First-principles data

Task: estimate the r2SCAN with spin–orbit coupling result for YBi$_{15}$O$_{24}$ (Pm).
Answer: valence-band spin-splitting energy 0.00 meV, SOC-induced conduction-band spin splitting 0.00 meV and spin-splitting coefficient α for conduction electrons 0.11 eV Å

Task: estimate the r²SCAN result for Mo$_{2}$Fe$_{3}$Si (P6$_{3}$/mmc).
Answer: mean Bader effective charge Q$_{B}$ of Mo 0.41 e, mean Bader effective charge Q$_{B}$ of Fe -0.12 e and mean Bader effective charge Q$_{B}$ of Si -0.47 e

Task: estimate the r²SCAN result for ZrCu$_{2}$Ga (P4/mmm).
Answer: formation energy from the elements -0.18 eV/atom

Task: estimate the r2SCAN+rVV10 result for AgK2RbBr5 (No. 36).
Answer: theoretical E$_{g}$ 0.32 eV

Task: estimate the r2SCAN with spin–orbit coupling result for Na2CdHfO4 (P2/m).
Answer: valence-band spin-splitting energy 0.00 meV, spin-splitting parameter α of the valence band 0.00 eV Å, SOC-induced conduction-band spin splitting 0.00 meV and spin-splitting coefficient α for conduction electrons 0.00 eV Å

Q: What does LDA give for KYO$_{2}$ (P6$_{3}$/mmc)?
A: The lowest zone-centre optic mode frequency (negative when imaginary) is 56.80 1/cm, the relative permittivity ε$_{r}$ (electronic contribution, averaged over directions) is 3.664, the directionally averaged long-wavelength refractive index is 1.914 and the birefringence (n$_{e}$ − n$_{o}$) is -0.144.

Q: What does r2SCAN+U give for Co$_{3}$Mn$_{3}$Ti$_{2}$O$_{16}$ (Cm)?
A: The energy above the convex hull is 117 meV atom⁻¹ and the volumetric mass density is 4.71 g/cm3.

Task: estimate the r2SCAN+rVV10 result for Tl$_{3}$Pu$_{2}$ZrTe$_{6}$ (C2/m).
Answer: theoretical direct band gap 0.08 eV and theoretical band gap in the presence of spin-orbit coupling 0.00 eV

Task: estimate the r²SCAN result for ScPdSn$_{4}$ (I4/mcm).
Answer: first-neighbor distance r(Pd–Sn) 2.84 Å and first-neighbor distance r(Sc–Sn) 3.06 Å

Q: What does SevenNet-l3i5 (machine-learned potential) give for Ag$_{2}$PSe$_{4}$ (I$\bar{4}$2m) (remark: doubtful: it relaxed to a cell whose proportions differ from the given one's by over 8%)?
A: The formation energy from the elements is -0.08 eV/atom.

Q: What does r2SCAN+rVV10 give for amorphous Si62La38 oxide (remark: a learned potential made the glass)?
A: The mean Born effective charge of lanthanum is 3.99 e, the mean Born effective charge of oxygen is -1.95 e and the mean Born effective charge of silicon is 3.23 e.

Q: What does r²SCAN give for a (1 1 1)-oriented surface of rock-salt yttrium arsenide (Fm$\bar{3}$m) (top layer a half layer of Y, then As)?
A: The displacement of surface yttrium atoms away from the middle of the slab is -0.46 Å.